Simulation summary

compound & symmetry & theory & remark & energy of mixing from BN and AlN in the F-43m structure [meV/atom] \\
\hline
AlBN2 & P-4m2 & PET-OMAD-S (machine-learned potential) & doubtful: the cell and its end members may not have kept one structure & 337.0 \\